First-principles data

r²SCAN+rVV10 shifted to the HSE06 gap gives Tl2BeSnS4 (I-4) a refractive index at 589 nm (across c) of 2.96 and a refractive index at 589 nm (along c) of 2.66.
r²SCAN+U shifted to the HSE06 gap predicts that trigonal TlW$_{2}$MoO$_{8}$ (P$\bar{3}$m1, No. 164) has a refractive index at 589 nm (across c) of 2.16 and a refractive index at 589 nm (along c) of 2.13.
r²SCAN+rVV10 shifted to the HSE06 gap gives triclinic C$_{13}$H$_{11}$NO (P$\bar{1}$, No. 2) a refractive index at 589 nm (nearly perpendicular to the ac plane) of 1.64, a refractive index at 589 nm (at 8° from a) of 1.93 and a refractive index at 589 nm (at 19° from c) of 2.14.
r²SCAN+rVV10 shifted to the HSE06 gap predicts that orthorhombic thallium(I) fluoride (Pbcm, No. 57) has a refractive index at 589 nm (along a) of 2.19, a refractive index at 589 nm (along b) of 2.24 and a refractive index at 589 nm (along c) of 2.26. In the lab, TlF (Pbcm) shows a refractive index of 2.055 (at 589 nm).
r²SCAN+rVV10 shifted to the HSE06 gap gives monoclinic Ga$_{2}$AlTe$_{3}$ (C2/m, No. 12) a refractive index at 589 nm (at 22° from c) of 3.20, a refractive index at 589 nm (along b) of 3.28 and a refractive index at 589 nm (at 39° from a) of 3.41.
r²SCAN shifted to the HSE06 gap predicts that Ca2YBiO6 (R3) has a refractive index at 589 nm (across c) of 2.05 and a refractive index at 589 nm (along c) of 2.02.
r²SCAN+rVV10 shifted to the HSE06 gap predicts that triclinic C$_{10}$H$_{18}$CuN$_{4}$O$_{14}$P$_{4}$ (P$\bar{1}$, No. 2) has a refractive index at 589 nm (at 29° from a) of 1.58, a refractive index at 589 nm (at 14° from c) of 1.68 and a refractive index at 589 nm (at 28° from b) of 1.71.
r²SCAN+rVV10 shifted to the HSE06 gap gives trigonal Cm$_{2}$SnI$_{2}$ (P$\bar{3}$m1, No. 164) a refractive index at 589 nm (across c) of 1.88 and a refractive index at 589 nm (along c) of 3.09.
r²SCAN shifted to the HSE06 gap predicts that rhombohedral Ag₂TiI₆O₁₈ (R3̄, rhombohedral) has a refractive index at 589 nm (across c) of 2.19 and a refractive index at 589 nm (along c) of 2.21.
r²SCAN+rVV10 shifted to the HSE06 gap predicts that KCaAsCl6 (P312) has a refractive index at 589 nm (across c) of 1.93 and a refractive index at 589 nm (along c) of 1.91.
r²SCAN+rVV10 shifted to the HSE06 gap predicts that triclinic C$_{3}$H$_{10}$N$_{10}$O (P$\bar{1}$, No. 2) has a refractive index at 589 nm (at 24° from a) of 1.49, a refractive index at 589 nm (at 4° from b) of 1.74 and a refractive index at 589 nm (at 26° from c) of 1.98.
r²SCAN+rVV10 shifted to the HSE06 gap predicts that CsLiHfSe3 (P21/m) has a refractive index at 589 nm (at 16° from a) of 2.44, a refractive index at 589 nm (at 39° from c) of 2.66 and a refractive index at 589 nm (along b) of 3.01.